With r2SCAN+rVV10, we obtain for P2 S6 V1 [P1, No. 1] a hole eff. mass (in-plane) of 2.4 m₀, a m*_DOS,h of 2.6 m₀, a valence band effective density of states Nv at 300 K of 1.1e+20 per cm³, a valence-band separation Ev1 − Ev2 within the VBM spin channel of 0.12 eV and an energy separation between the spin-up and spin-down valence-band maxima of 0.21 eV.
With r2SCAN+rVV10, we obtain for C12H8CuN4O2 [P2_1, No. 4] a hole eff. mass (in-plane) of 9.8 m₀, a m*_DOS,h of 5.8 m₀, a valence band effective density of states Nv at 300 K of 3.5e+20 per cm³, a valence-band separation Ev1 − Ev2 within the VBM spin channel of 0.09 eV and an energy separation between the spin-up and spin-down valence-band maxima of 0.06 eV.
Calculations on C6H6BrCuNO4 [P2_1/c, No. 14] with r2SCAN+rVV10 yield a hole eff. mass (in-plane) of 15 m₀, a m*_DOS,h of 5.4 m₀, a valence band effective density of states Nv at 300 K of 3.2e+20 per cm³, a valence-band separation Ev1 − Ev2 within the VBM spin channel of 0.00 eV and an energy separation between the spin-up and spin-down valence-band maxima of 0.20 eV.